[r2SCAN meta-GGA] CsC₂N₅ [C2/c, monoclinic], Beᵢ: volume that one added Be atom takes up = 99.8 Å³, change of the cell's net moment with one Be atom added = 2 μB